Computed values

We ran r²SCAN on monoclinic Fr2AmO2F4 (space group C2/m) and found that its formation energy relative to the convex hull is 0.0 meV atom⁻¹, its density ρ is 6.90 g/cc and its heat of formation with spin-orbit effects included is -2.900 eV/atom.
We ran r²SCAN+rVV10 on monoclinic NaCeAgSe3 (space group P21/m) and found that its formation energy relative to the convex hull is 45 meV atom⁻¹, its atomization energy per atom is 4.09 eV/atom and its density ρ is 5.51 g/cc.
When triclinic Mg(H2PO4)2·4H2O (space group P-1) is calculated with r²SCAN+rVV10, the formation energy relative to the convex hull is 0.0 meV atom⁻¹, the atomization energy per atom is 4.25 eV/atom and the density ρ is 2.09 g/cc.
We ran r²SCAN+U on monoclinic LiNi(CO3)(SO4) (space group P21) and found that its formation energy relative to the convex hull is 106 meV atom⁻¹ and its density ρ is 2.78 g/cc.
When cubic PtIn6Ga2O8 (space group Fm-3m) is calculated with r²SCAN, the formation energy relative to the convex hull is 0.0 meV atom⁻¹, the atomization energy per atom is 4.52 eV/atom, the density ρ is 7.58 g/cc and the heat of formation with spin-orbit effects included is -1.670 eV/atom.
We ran r²SCAN+rVV10 on monoclinic K2LiBiCl6 (space group P21/c) and found that its formation energy relative to the convex hull is 25 meV atom⁻¹, its atomization energy per atom is 3.26 eV/atom, its density ρ is 3.18 g/cc and its heat of formation with spin-orbit effects included is -1.823 eV/atom.
When orthorhombic NaAlI4 (space group Pnma) is calculated with r²SCAN+rVV10, the formation energy relative to the convex hull is 0.0 meV atom⁻¹, the atomization energy per atom is 2.79 eV/atom, the density ρ is 3.90 g/cc and the heat of formation with spin-orbit effects included is -0.993 eV/atom.
When rhombohedral Na2TcI6 (space group R-3) is calculated with r²SCAN+rVV10, the formation energy relative to the convex hull is 9 meV atom⁻¹, the atomization energy per atom is 2.72 eV/atom, the density ρ is 4.68 g/cc and the heat of formation with spin-orbit effects included is -0.753 eV/atom.
When triclinic K2PdS8O26 (space group P-1) is calculated with r²SCAN, the formation energy relative to the convex hull is 0.0 meV atom⁻¹, the atomization energy per atom is 4.13 eV/atom and the density ρ is 2.62 g/cc.
We ran r²SCAN on trigonal BaNpTaO6 (space group P-31c) and found that its formation energy relative to the convex hull is 96 meV atom⁻¹, its atomization energy per atom is 6.74 eV/atom, its density ρ is 7.13 g/cc and its heat of formation with spin-orbit effects included is -3.256 eV/atom.
We ran r²SCAN on monoclinic Zr2(AsO4)2(SO4) (space group Cc) and found that its formation energy relative to the convex hull is 0.0 meV atom⁻¹, its atomization energy per atom is 5.41 eV/atom and its density ρ is 3.28 g/cc.
We ran r²SCAN on monoclinic BiMgO2F (space group P21/m) and found that its formation energy relative to the convex hull is 37 meV atom⁻¹, its atomization energy per atom is 4.46 eV/atom, its density ρ is 6.42 g/cc and its heat of formation with spin-orbit effects included is -2.265 eV/atom.
When beta-AgBiSe2 is calculated with r²SCAN, the formation energy relative to the convex hull is 0.0 meV atom⁻¹, the atomization energy per atom is 2.87 eV/atom, the density ρ is 7.93 g/cc and the heat of formation with spin-orbit effects included is -0.258 eV/atom. In experiments on AgBiSe2 (P-3m1), the density is 7.95 g/cm³ (300 K, X-ray density) and the formation enthalpy is -94.1 kJ/mol (298 K, EMF).
When orthorhombic CsFeS2 (space group Immm) is calculated with r²SCAN+rVV10, the formation energy relative to the convex hull is 0.0 meV atom⁻¹, the atomization energy per atom is 4.06 eV/atom and the density ρ is 3.71 g/cc. In experiments on it, the density is 3.64 g/cm³ (X-ray density, X-ray diffraction).
We ran r²SCAN on KCoZnH6 (space group P312) and found that its formation energy relative to the convex hull is 0.0 meV atom⁻¹, its atomization energy per atom is 2.50 eV/atom and its density ρ is 2.93 g/cc.
When triclinic SeF (space group P1) is calculated with r²SCAN+rVV10, the formation energy relative to the convex hull is 50 meV atom⁻¹, the atomization energy per atom is 2.89 eV/atom and the density ρ is 3.88 g/cc.
When monoclinic C9H10O3 (space group P21) is calculated with r²SCAN+rVV10, the formation energy relative to the convex hull is 180 meV atom⁻¹, the atomization energy per atom is 4.92 eV/atom and the density ρ is 1.40 g/cc.
When rhombohedral EuC2O2N2 (space group R3c) is calculated with r²SCAN, the formation energy relative to the convex hull is 1 meV atom⁻¹, the atomization energy per atom is 6.00 eV/atom and the density ρ is 4.69 g/cc.
When Fr2AgInBr6 (space group Fm-3m) is calculated with r²SCAN+rVV10, the formation energy relative to the convex hull is 0.0 meV atom⁻¹, the density ρ is 5.72 g/cc and the heat of formation with spin-orbit effects included is -1.352 eV/atom.
We ran r²SCAN on triclinic Bi2Au5F21 (space group P-1) and found that its formation energy relative to the convex hull is 0.0 meV atom⁻¹, its atomization energy per atom is 3.03 eV/atom, its density ρ is 6.86 g/cc and its heat of formation with spin-orbit effects included is -1.571 eV/atom.
We ran r²SCAN+U+rVV10 on monoclinic CsCu2TcBr8 (space group C2/m) and found that its formation energy relative to the convex hull is 76 meV atom⁻¹ and its density ρ is 4.70 g/cc.
When Sr2VMoO6 (space group Pmmm) is calculated with r²SCAN+U, the formation energy relative to the convex hull is 25 meV atom⁻¹ and the density ρ is 5.67 g/cc.
We ran r²SCAN on orthorhombic Y2P4O13 (space group C2221) and found that its formation energy relative to the convex hull is 7 meV atom⁻¹, its atomization energy per atom is 6.00 eV/atom and its density ρ is 3.23 g/cc.
We ran r²SCAN on Sm3Cu3Sb4 (space group I-43d) (remark: 4f levels left out) and found that its formation energy relative to the convex hull is 0.0 meV atom⁻¹, its density ρ is 8.31 g/cc and its heat of formation with spin-orbit effects included is -0.878 eV/atom.
When monoclinic Rb4Bi2O5 (space group Cm) is calculated with r²SCAN, the formation energy relative to the convex hull is 30 meV atom⁻¹, the atomization energy per atom is 3.42 eV/atom, the density ρ is 5.15 g/cc and the heat of formation with spin-orbit effects included is -1.384 eV/atom.
When monoclinic TlGdSiS4 (space group P21) is calculated with r²SCAN+rVV10, the formation energy relative to the convex hull is 0.0 meV atom⁻¹, the atomization energy per atom is 4.75 eV/atom, the density ρ is 5.04 g/cc and the heat of formation with spin-orbit effects included is -1.332 eV/atom.
When cubic Tl2MgCoF6 (space group Fm-3m) is calculated with r²SCAN+U, the formation energy relative to the convex hull is 1 meV atom⁻¹, the density ρ is 7.26 g/cc and the heat of formation with spin-orbit effects included is -2.606 eV/atom.
We ran r²SCAN+rVV10 on monoclinic Ag2Hg2US6 (space group C2/m) and found that its formation energy relative to the convex hull is 93 meV atom⁻¹, its atomization energy per atom is 3.47 eV/atom, its density ρ is 6.82 g/cc and its heat of formation with spin-orbit effects included is -0.553 eV/atom.
We ran r²SCAN on monoclinic SrPdP6 (space group C2/m) and found that its formation energy relative to the convex hull is 120 meV atom⁻¹, its atomization energy per atom is 3.74 eV/atom and its density ρ is 3.64 g/cc.
When monoclinic NbTe4Br (space group C2/c) is calculated with r²SCAN+rVV10, the formation energy relative to the convex hull is 18 meV atom⁻¹, the atomization energy per atom is 3.49 eV/atom, the density ρ is 6.17 g/cc and the heat of formation with spin-orbit effects included is -0.443 eV/atom.
We ran r²SCAN on cubic Cu5MgO8 (space group F-43m) and found that its formation energy relative to the convex hull is 31 meV atom⁻¹, its atomization energy per atom is 4.09 eV/atom and its density ρ is 5.55 g/cc.
When orthorhombic RbOH·H2O (space group Cmc21) is calculated with r²SCAN, the formation energy relative to the convex hull is 0.0 meV atom⁻¹, the atomization energy per atom is 3.53 eV/atom and the density ρ is 2.91 g/cc.